| formula | space group | functional | remark | mean energy to give off all its H2 [eV per molecule] |
|---|---|---|---|---|
| AlRuNaH6 | F-43m | r²SCAN | the crystal is unstable | -0.28 |